Calculated properties

LiMo4S8 (P-6m2) by r2SCAN meta-GGA => volume of the conventional unit cell 250.1 Å³, number of formula units Z 1
Li2CuIn (F-43m) by DFT (PBEsol) => volume of the conventional unit cell 243.9 Å³, number of atoms in the cell 16
BaSnF4 (Amm2) by DFT (PBEsol) => volume of the conventional unit cell 223.3 Å³, number of formula units Z 2, volume per atom 18.61 Å³
Ta5Mo2 (R-3m) by r2SCAN+SOC => volume of the conventional unit cell (hexagonal axes, Z = 3) 361.9 Å³, volume per atom 17.24 Å³
CuMg2GaS4 (Pmn21) by r2SCAN+rVV10 => volume of the conventional unit cell (Z = 2) 326.4 Å³
La3NbO7 (Cmcm) by r2SCAN meta-GGA => volume of the conventional unit cell 657.1 Å³, number of formula units Z 4
CrMn2Ni (Fm-3m) by revTPSS (remark: doubtful) => volume of the conventional unit cell (16 atoms) 183.9 Å³
Y6In2N (Fm-3m) by r2SCAN meta-GGA => volume of the conventional unit cell (36 atoms) 918.4 Å³
4H-Au (P63/mmc) by DFT-LDA => volume of the conventional unit cell 66.62 Å³, number of atoms in the cell 4
YAlGe (I4/mmm) by r2SCAN meta-GGA => volume of the conventional unit cell 243.4 Å³, number of atoms in the cell 12
rock-salt LiCl (Fm-3m) by r2SCAN meta-GGA => volume of the conventional unit cell 132.0 Å³, number of formula units Z 4
AlB3N2Sb2 (P3m1) by DFT (PBEsol) => volume of the conventional unit cell (Z = 1) 104.4 Å³
Cs2SnF6 (Fm-3m) by DFT (PBE) => volume of the conventional unit cell 837.0 Å³, number of atoms in the cell 36
AlSb (F-43m) by PBE+D3(BJ) => volume of the conventional unit cell (8 atoms) 235.7 Å³
AlBN2 (Pmma) by rVV10 => volume of the conventional unit cell 96.50 Å³, number of formula units Z 2, volume per atom 12.06 Å³
Ba2MgMoO6 (Fm-3m) by r2SCAN meta-GGA => volume of the conventional unit cell (40 atoms) 531.2 Å³
Hf2CuSi2PSe (P4/nmm) by r2SCAN+rVV10 => volume of the conventional unit cell (Z = 2) 226.8 Å³
La2Cu2Al3Ga3 (C2) by DFT (PBEsol) => volume of the conventional unit cell 375.4 Å³, number of formula units Z 2
ZnHfRuO6 (P321) by r2SCAN+rVV10 => volume of the conventional unit cell (27 atoms) 300.0 Å³
SrBr3 (P-1) by DFT (PBEsol) => volume of the conventional unit cell (8 atoms) 276.0 Å³
K3InBr4 (I4/mmm) by r2SCAN meta-GGA => volume of the conventional unit cell 578.2 Å³, number of formula units Z 2, volume per atom 36.14 Å³
CdI (P63/mmc) by r2SCAN+rVV10 => volume of the conventional unit cell 295.6 Å³, number of formula units Z 4
Sc2NbMo2C4H (R3m) by DFT (PBEsol) => volume of the conventional unit cell (hexagonal axes) 320.7 Å³, number of atoms in the cell 30
TlSrI3 (Pnma) by r2SCAN+rVV10 => volume of the conventional unit cell (20 atoms) 800.0 Å³, volume per atom 40.00 Å³